Al5N2P2As (R3m) was studied in r²SCAN, where its lowest q = 0 optical phonon frequency ν_opt (minus sign if imaginary) equals 61.70 1/cm. CoPdNi3 (Imm2) (+2.4% uniaxial strain along [001]) was studied in GGA-PBEsol, where its magnetic moment equals 0.8 μB/atom.